Computed values

When LuS2 in #14 is calculated with DFT-HSE06, the magnetic moment is 0.00 μB/formula unit.

We ran vdW-DF2 on VSn2PtTe8 in P3m1 (remark: another spin order may be lower) and found that its magnetic moment is 1.60 μB/formula unit.

When AlBe2Pt5Sc2 in #127 is calculated with DFT-r2SCAN, the magnetic moment is 0.00 μB/formula unit.

When Pt7IrRu8Sc15Si in #8 is calculated with DFT-PBEsol, the magnetic moment is 0.00 μB/formula unit.